Within r2SCAN+rVV10, ZnBr2 in I41/acd (remark: without LO-TO splitting) is found to have an ω_max(Γ) of 236 cm-1.
Ga5P4As in Imm2, #44 was studied in GFN1-xTB (tight binding) (remark: without LO-TO splitting), where its ω_max(Γ) equals 338 cm-1.
Within DFT-HSE06, In6Mg2N in Fm-3m, #225 (remark: without LO-TO splitting) is found to have an ω_max(Γ) of 168 cm-1.